First-principles data

Calculations on CsIrF6 [R-3m] ([0001] axis strained uniaxially by +0.75%) with r²SCAN yield a net spin moment of 0.25 μB per atom.
With r²SCAN, we obtain for Au2AgIn [Pmmn] an elastic stiffness C11 of 160 GPa, an elastic stiffness C12 of 103 GPa, an elastic stiffness C13 of 95.2 GPa, an elastic stiffness C22 of 111 GPa, an elastic stiffness C23 of 109 GPa and an elastic stiffness C33 of 145 GPa.
With r2SCAN+U+rVV10 shifted to the HSE06 gap, we obtain for MnC2O4·2H2O [C2/c] a n(589 nm) at 4° from the a axis of 1.50, a n(589 nm) nearly ⊥ ab of 1.62 and a refractive index n_b at 589 nm of 1.78.
With PBEsol, we obtain for Zr2RuIn [P4/mmm] a lowest ω_opt(Γ) (< 0 if imaginary) of 80.99 cm-1.